DFT results

In experiments on CaMoO4 (I41/a), the formation enthalpy is -369.5 kcal/mol (298 K). calcium molybdate (P4/nbm, No. 125) was studied in r2SCAN, where its E_f equals -2.71 eV atom⁻¹.
LaMgCu₁₀ (Pmmm, No. 47) was studied in r2SCAN, where its electron occupation of the 5d subshell per lanthanum atom equals 2.5, its La 5d-band center vs. E_F (occupied states) equals -2.98 eV, its electron occupation of the 4f subshell per lanthanum atom equals 0.2, its La 4f-band center vs. E_F (occupied states) equals -2.43 eV, its electron occupation of the 3d subshell per copper atom equals 9.8 and its Cu 3d-band center vs. E_F (occupied states) equals -3.22 eV.
Within r2SCAN, the (110) surface of calcium diazenide (I4/mmm, No. 139) (CaN₂-terminated, with CaN₂ beneath) is found to have a direction-averaged surface stress (tensile positive) of 1.1 N/m.
Y₃Ir₂ (R3̄c, No. 167) was studied in r2SCAN, where its unscreened plasma energy of the conduction electrons equals 2.91 eV, its energy of the lowest plasmon mode equals 12.59 eV, its absorptance averaged over the solar spectrum in the opaque limit equals 49 %, its light transmittance τ_v of a 10 nm layer equals 28 %, its hyperbolic bandwidth equals 0.00 eV and its average interband contribution to Im(ε) in the 800–2500 nm range equals 27.